Simulation summary

crystal & symmetry & method & result \\
\hline
MnNi₆Pt₁₂ & R3̄, #148 & DFT-r2SCAN & hull distance 50 meV per atom; cohesive energy 5.39 eV/atom; density of states at the Fermi energy 0.93 per eV per atom; band-structure Sommerfeld coefficient γ_band 41.8 mJ/(mol K²); calculated density 17.19 g/cm^3; formation enthalpy with spin-orbit coupling -0.149 eV/atom \\
Ni₂RhIr & Cm, #8 & DFT-r2SCAN & hull distance 42 meV per atom; cohesive energy 5.44 eV/atom; density of states at the Fermi energy 1.29 per eV per atom; band-structure Sommerfeld coefficient γ_band 12.20 mJ/(mol K²); calculated density 13.82 g/cm^3; formation enthalpy with spin-orbit coupling 0.017 eV/atom \\
RbPbCu₂F₈ & I4̄, #82 & DFT-r2SCAN & hull distance 94 meV per atom; cohesive energy 3.67 eV/atom; density of states at the Fermi energy 0.14 per eV per atom; band-structure Sommerfeld coefficient γ_band 3.8 mJ/(mol K²); calculated density 5.51 g/cm^3; formation enthalpy with spin-orbit coupling -2.105 eV/atom \\
Ti₄NbAu₃ & P4/mmm, #123 & DFT-r2SCAN & hull distance 85 meV per atom; cohesive energy 4.75 eV/atom; density of states at the Fermi energy 0.90 per eV per atom; band-structure Sommerfeld coefficient γ_band 16.96 mJ/(mol K²); calculated density 10.57 g/cm^3; formation enthalpy with spin-orbit coupling -0.346 eV/atom \\
La₂Au₅Ge₃ & Ibam, #72 & DFT-r2SCAN & hull distance 6 meV per atom; cohesive energy 4.30 eV/atom; density of states at the Fermi energy 0.40 per eV per atom; band-structure Sommerfeld coefficient γ_band 9.4 mJ/(mol K²); calculated density 11.55 g/cm^3; formation enthalpy with spin-orbit coupling -0.664 eV/atom \\
MgAu₂Sb & P4/mmm, #123 & DFT-r2SCAN & hull distance 150 meV per atom; cohesive energy 3.01 eV/atom; density of states at the Fermi energy 0.28 per eV per atom; band-structure Sommerfeld coefficient γ_band 2.60 mJ/(mol K²); calculated density 11.23 g/cm^3; formation enthalpy with spin-orbit coupling -0.238 eV/atom \\
Ti₅Nb₃ & Pmm2, #25 & DFT-r2SCAN & hull distance 54 meV per atom; cohesive energy 5.29 eV/atom; density of states at the Fermi energy 1.14 per eV per atom; band-structure Sommerfeld coefficient γ_band 21.44 mJ/(mol K²); calculated density 6.08 g/cm^3 \\
La2NiIr3Sn4 & P-4m2 & DFT-r2SCAN & hull distance 29 meV per atom; cohesive energy 5.32 eV/atom; density of states at the Fermi energy 0.59 per eV per atom; band-structure Sommerfeld coefficient γ_band 13.9 mJ/(mol K²); calculated density 10.57 g/cm^3 \\
Rh₂Zn₂Ga & P4/mbm, #127 & DFT-r2SCAN & hull distance 116 meV per atom; cohesive energy 3.80 eV/atom; density of states at the Fermi energy 0.31 per eV per atom; band-structure Sommerfeld coefficient γ_band 3.60 mJ/(mol K²); calculated density 9.08 g/cm^3 \\
Mg3Ag2Zn9 & Immm & DFT-r2SCAN & hull distance 92 meV per atom; cohesive energy 1.76 eV/atom; density of states at the Fermi energy 0.29 per eV per atom; band-structure Sommerfeld coefficient γ_band 9.7 mJ/(mol K²); calculated density 6.20 g/cm^3 \\
V₂MoRh & P4/mmm, #123 & DFT-r2SCAN & hull distance 47 meV per atom; cohesive energy 5.36 eV/atom; density of states at the Fermi energy 1.03 per eV per atom; band-structure Sommerfeld coefficient γ_band 9.68 mJ/(mol K²); calculated density 8.97 g/cm^3 \\
NiSnP & P2₁/c, #14 & DFT-r2SCAN & hull distance 33 meV per atom; cohesive energy 4.06 eV/atom; density of states at the Fermi energy 0.15 per eV per atom; band-structure Sommerfeld coefficient γ_band 1.02 mJ/(mol K²); calculated density 6.88 g/cm^3; formation enthalpy with spin-orbit coupling -0.289 eV/atom \\
HfRh2Zn & P4/mmm & DFT-r2SCAN & hull distance 19 meV per atom; cohesive energy 5.56 eV/atom; density of states at the Fermi energy 0.13 per eV per atom; band-structure Sommerfeld coefficient γ_band 1.24 mJ/(mol K²); calculated density 12.44 g/cm^3; formation enthalpy with spin-orbit coupling -0.883 eV/atom \\
KRh2SbAs & I4mm & DFT-r2SCAN & hull distance 0.0 meV per atom; cohesive energy 4.07 eV/atom; density of states at the Fermi energy 0.30 per eV per atom; band-structure Sommerfeld coefficient γ_band 3.55 mJ/(mol K²); calculated density 6.27 g/cm^3; formation enthalpy with spin-orbit coupling -0.636 eV/atom \\
LaPtAuSn₂ & P4/nmm, #129 & DFT-r2SCAN & hull distance 0.0 meV per atom; cohesive energy 4.78 eV/atom; density of states at the Fermi energy 0.35 per eV per atom; band-structure Sommerfeld coefficient γ_band 4.05 mJ/(mol K²); calculated density 10.9 g/cm^3; formation enthalpy with spin-orbit coupling -0.867 eV/atom \\
La₄InSi₃ & Pmm2, #25 & DFT-r2SCAN & hull distance 29 meV per atom; cohesive energy 4.76 eV/atom; density of states at the Fermi energy 0.54 per eV per atom; band-structure Sommerfeld coefficient γ_band 10.16 mJ/(mol K²); calculated density 5.65 g/cm^3 \\
Hf₃CoSi₃ & C2/m, #12 & DFT-r2SCAN & hull distance 0.0 meV per atom; cohesive energy 6.25 eV/atom; density of states at the Fermi energy 0.35 per eV per atom; band-structure Sommerfeld coefficient γ_band 5.88 mJ/(mol K²); calculated density 10.15 g/cm^3; formation enthalpy with spin-orbit coupling -0.847 eV/atom \\
MnRh₅Al₄ & P4/mmm, #123 & DFT-r2SCAN & hull distance 11 meV per atom; cohesive energy 5.53 eV/atom; density of states at the Fermi energy 0.16 per eV per atom; band-structure Sommerfeld coefficient γ_band 3.7 mJ/(mol K²); calculated density 8.40 g/cm^3 \\
Y₂Fe₃Ir & P6₃/mmc, #194 & DFT-r2SCAN & hull distance 99 meV per atom; cohesive energy 5.18 eV/atom; density of states at the Fermi energy 0.55 per eV per atom; band-structure Sommerfeld coefficient γ_band 7.80 mJ/(mol K²); calculated density 8.66 g/cm^3; formation enthalpy with spin-orbit coupling -0.286 eV/atom \\
Cs₃Mo₆O₂(PO₄)₂(P₂O₇)₄ & P1̄, #2 & r2SCAN+U & hull distance 0.0 meV per atom; density of states at the Fermi energy 0.07 per eV per atom; band-structure Sommerfeld coefficient γ_band 8.5 mJ/(mol K²); calculated density 3.69 g/cm^3 \\
Rh₃CuB₂ & C2/m, #12 & DFT-r2SCAN & hull distance 72 meV per atom; cohesive energy 5.68 eV/atom; density of states at the Fermi energy 0.44 per eV per atom; band-structure Sommerfeld coefficient γ_band 6.24 mJ/(mol K²); calculated density 9.96 g/cm^3 \\
Ba₄Sn₅Ge₂ & P2/m, #10 & DFT-r2SCAN & hull distance 74 meV per atom; cohesive energy 3.56 eV/atom; density of states at the Fermi energy 0.51 per eV per atom; band-structure Sommerfeld coefficient γ_band 13.3 mJ/(mol K²); calculated density 5.71 g/cm^3; formation enthalpy with spin-orbit coupling -0.634 eV/atom \\
Y₂PtSb & Amm2, #38 & r2SCAN+rVV10 & hull distance 93 meV per atom; cohesive energy 5.67 eV/atom; density of states at the Fermi energy 0.38 per eV per atom; band-structure Sommerfeld coefficient γ_band 3.64 mJ/(mol K²); calculated density 8.34 g/cm^3; formation enthalpy with spin-orbit coupling -1.254 eV/atom \\
Sc₃Pd₂Zn₄ & C2/m, #12 & DFT-r2SCAN & hull distance 85 meV per atom; cohesive energy 3.45 eV/atom; density of states at the Fermi energy 0.62 per eV per atom; band-structure Sommerfeld coefficient γ_band 13.05 mJ/(mol K²); calculated density 6.60 g/cm^3 \\